Simulation summary

Task: estimate the Boltzmann equation in r²SCAN+rVV10 result for AuCuTe4W (I222, no. 23) (temperature: 300).
Answer: directionally averaged lattice thermal conductivity κL at room temperature from the r2SCAN phonon BTE 2.49 W m⁻¹ K⁻¹, lattice contribution to the thermal conductivity along the least conducting axis at room temperature, calculated by solving the BTE with the r²SCAN functional 0.98 W m⁻¹ K⁻¹, ratio of κL in the most conductive direction to that in the least conductive at room temperature (Boltzmann transport, r²SCAN) 3.43, mean fractional phonon linewidth at room temperature from r²SCAN Boltzmann transport calculations 1.50 % and relative coherence contribution to the lattice thermal conductivity at room temperature (BTE, r2SCAN) 1.46 %

Q: What does Boltzmann equation in r²SCAN give for Li2Se3Ta2Te (P3m1, no. 156) (temperature: 300)?
A: The directionally averaged lattice thermal conductivity κL at room temperature from the r2SCAN phonon BTE is 5.95 W m⁻¹ K⁻¹, the κ_lat along the lowest-conductivity axis (T = 300 K, r²SCAN) is 1.31 W m⁻¹ K⁻¹, the lattice thermal conductivity anisotropy κ_max/κ_min at room temperature (r2SCAN) is 6.3, the mean fractional phonon linewidth ⟨Γ/ω⟩ at room temperature from r²SCAN is 2.5 % and the relative coherence contribution to the lattice thermal conductivity at room temperature (BTE, r2SCAN) is 1.29 %.